Computed values

monolayer SnO on 1T-TaS2
functional: r²SCAN+rVV10 with HSE06 band edges
remark: this method failed a lab check: a barrier's change between two contacts, against spectra
electron barrier: 2.71 eV
hole barrier: 1.28 eV

Hf2Si (I4/mcm), dilute As solute
functional: DFT-r2SCAN
remark: it replaces Si
heat of solution at saturation: -0.12 eV
change of volume: 0.8 Å³ per solute atom

Y3FeAl3Sn2 (P-62m), 119Sn Mössbauer spectrum
functional: DFT-r2SCAN
isomer shift against CaSnO3 or SnO2 (Sn): 1.78 mm/s
quadrupole splitting (Sn): 1.01 mm/s
field gradient Vzz (Sn): -12.2 ×10²¹ V/m²
field gradient's asymmetry (Sn): 0.00

HfTaB4 (P6/mmm)
functional: DFT-r2SCAN
states at Fermi level with spin-orbit coupling: 0.21 per eV per atom
cohesive energy with spin-orbit coupling: 7.27 eV/atom

ZnTe/Zn0.375Cd0.625S0.0625Se0.9375 on ZnTe(001)
functional: HSE06 + spin-orbit coupling
electron barrier from the first layer into the second: -1.177 eV
hole barrier from the first layer into the second: 0.713 eV
calculated first layer's gap: 1.989 eV
calculated second layer's gap: 1.526 eV

Ge (001) with a PtGa2 overlayer
functional: DFT-r2SCAN
interface energy: 0.80 J/m²

Ac1 Ba2 F8 K1 (I-4m2)
functional: DFT-r2SCAN
hole mass (in the ab plane): 12 m_e

SrPdAs (P-6m2)
functional: DFT-r2SCAN
states at the Fermi level per eV per atom of its element (Sr 4d): 0.26
states at the Fermi level per eV per atom of its element (Pd 4d): 0.48
states at the Fermi level per eV per atom of its element (As 4s): 0.021
states at the Fermi level per eV per atom of its element (As 4p): 0.74

Cs4 Fe1 Se4 (P4_2/nmc)
functional: r²SCAN+rVV10
calculated band gap: 0.1 eV

La3Ni2Rh7 (R-3m)
functional: DFT-r2SCAN
resistivity times mean free path along worst axis: 21.3 ×10⁻¹⁶ Ω m²

K1 Na2 O4 P1 (P2_1/c)
functional: a symmetry test for piezoelectricity
largest coupling of a longitudinal thickness vibration: 0.0 %
largest longitudinal piezoelectric strain coefficient: 0.0 pC/N
size of the longitudinal piezoelectric coefficient d along c: 0.0 pC/N
largest longitudinal piezoelectric stress coefficient: 0.00 C/m²
largest transverse coefficient e31,f of a clamped film: 0.00 C/m²
largest longitudinal piezoelectric voltage coefficient: 0.0 mV m/N

Se2 Te1 (P2_1)
functional: r²SCAN+rVV10
shear modulus: 7.2 GPa
Young's modulus: 18.9 GPa
Poisson ratio: 0.32
density: 5.07 g/cm³
hydrostatic bulk modulus: 15.3 GPa
universal anisotropy index: 2.6

tetragonal double perovskite Sr2ZnWO6 (100) surface, O termination above O, from the bulk band edges
functional: DFT-r2SCAN
surface ionization energy: 6.5 eV

In1 Li1 Pd2 (I4/mmm)
functional: DFT-r2SCAN
quadrupole coupling size (Pd): 89.7 MHz
highest NQR line (Pd): 26.9 MHz
field gradient Vzz (In): -5.69 ×10²¹ V/m²
field gradient's asymmetry (In): 0.00
quadrupole coupling size (In): 106 MHz
highest NQR line (In): 17.7 MHz

Ag1 As3 K2 Se6 (P2_1/c), fluorine substitutional on selenium, 4e Wyckoff site, (x, y, z) = (0.09, 0.22, 0.06)
functional: r²SCAN+rVV10 with HSE06 band edges
transition level above valence band (+1/-1): 1.15 eV
transition level below conduction band (+1/-1): 0.99 eV

Al2Se5 (I4/m), -1% uniaxial strain along [100]
functional: DFT-PBEsol
lowest optical phonon at the zone centre (negative if imaginary): 98.50 cm⁻¹
mean electronic relative permittivity: 10.40
long-wavelength refractive index (mean over directions): 3.225